Task: estimate the DFT (PBEsol) result for Sr$_{2}$CaSbBr$_{2}$Cl in P4/mmm.
Answer: unit-cell volume 238.8 Å³ and number of formula units Z 1